First-principles data

Compound & Space group & System & Functional & Remark & Result \\
\hline
KMo2S4 & P2 & - & r²SCAN & - & E$_{hull}$ 0.0 meV per atom; cohesive energy of the solid 4.49 eV/atom; crystallographic density D$_{x}$ 3.93 g/cc \\
orthorhombic SrTi$_{2}$O$_{5}$(001) & Cmcm, No. 63 & outermost layer half a layer of SrO, subsurface O, from the bulk band edges & HSE & - & surface electron affinity (EA) 1.8 eV \\
Ag2SiTe3 & Cc & - & HSE06 with spin–orbit coupling & - & electrical conductivity per relaxation time σ/τ of the undoped material at 600 K 0.00030 ×10¹⁸ per Ω m s; electrical conductivity per relaxation time σ/τ of the undoped material at 900 K 0.012 ×10¹⁸ per Ω m s \\
hexagonal GeNbS$_{2}$ & P6$_{3}$/mmc, No. 194 & - & r²SCAN & - & volume per atom 20 Å³/atom \\
RbAlAs2O7 & P-1 & - & r²SCAN & - & energy separation between the two highest valence bands 0.13 eV \\
Ba2Mn2P2N & C2/m & - & r²SCAN & - & EFG V$_{zz}$ (Ba) 1.45 ×10²¹ V/m²; Ba-site field-gradient asymmetry parameter 0.71; Ba quadrupolar coupling constant C$_{Q}$ (absolute value) 8.29 MHz; highest Ba NQR frequency 4.48 MHz; EFG V$_{zz}$ (Mn) -5.62 ×10²¹ V/m²; Mn-site field-gradient asymmetry parameter 0.49 \\
rock salt neptunium monotelluride & - & - & LDA & - & elastic stiffness coefficient c$_{12}$ 1.58 GPa; elastic stiffness coefficient c$_{44}$ 9.19 GPa; maximum local spin moment 3.812 μ_B; Poisson's ratio ν$_{H}$ in the Hill approximation 0.312 \\
cubic Y$_{2}$RhPd & Fm$\bar{3}$m, No. 225 & - & r²SCAN & - & formation energy per atom -0.9 eV/atom \\
C$_{80}$B$_{15}$Si$_{5}$ glass (density 2.995 g/cm³) & - & - & r2SCAN+rVV10 & a learned potential made the glass & specific heat capacity in the harmonic approximation at 100 K 0.0853 J/g·K; specific heat capacity in the harmonic approximation at 150 K 0.218 J/g·K; specific heat capacity in the harmonic approximation at 200 K 0.384 J/g·K; specific heat capacity in the harmonic approximation at 250 K 0.562 J/g·K; specific heat capacity in the harmonic approximation at 300 K 0.735 J/g·K; specific heat capacity in the harmonic approximation at 400 K 1.03 J/g·K \\
orthorhombic Y$_{2}$SiO$_{4}$Se & Pbcm, No. 57 & - & r²SCAN & - & conduction-band Fröhlich electron–phonon coupling constant 4.14; conduction-band polaron binding energy 195 meV; valence-band Fröhlich constant 4.13; polaron binding energy E$_{p}$ (holes) 200 meV; effective LO phonon energy ħω_LO 45 meV \\
perovskite calcium metaplumbate & - & - & r²SCAN & - & stiffness coefficient c$_{11}$ 246 GPa; stiffness coefficient c$_{12}$ 86.2 GPa; stiffness coefficient c$_{13}$ 100 GPa; stiffness coefficient c$_{22}$ 195 GPa; stiffness coefficient c$_{23}$ 81.8 GPa; stiffness coefficient c$_{33}$ 199 GPa \\
FeIrZn & Imm2 & - & r²SCAN & - & first-neighbor distance r(Fe–Zn) 2.60 angstrom; first-neighbor distance r(Fe–Ir) 2.63 angstrom \\
monoclinic C$_{18}$H$_{8}$Cl$_{4}$O$_{2}$ & C2/c, No. 15 & - & r2SCAN+rVV10 & - & electron effective mass m* 2.80 m_0 \\
orthorhombic BaCuTe$_{2}$O$_{7}$ & Ama2, No. 40 & - & r²SCAN & - & E$_{hull}$ 0.0 meV per atom; cohesive energy of the solid 4.30 eV/atom; crystallographic density D$_{x}$ 6.09 g/cc; formation energy with SOC -1.526 eV/atom \\
orthorhombic Cu$_{2}$ZnSiTe$_{2}$Se$_{2}$ & Fmm2, No. 42 & - & r²SCAN & signs depend on the cell's orientation & piezoelectric modulus e$_{15}$ 0.09 C m⁻²; piezoelectric modulus e$_{24}$ -0.04 C m⁻²; piezoelectric modulus e$_{31}$ 0.11 C m⁻²; piezoelectric modulus e$_{32}$ -0.08 C m⁻²; piezoelectric modulus e$_{33}$ 0.04 C m⁻² \\
triclinic C$_{23}$H$_{11}$F$_{5}$Te$_{2}$S$_{2}$ & P$\bar{1}$, No. 2 & - & LDA & - & electron effective mass m* 2.64 m_0 \\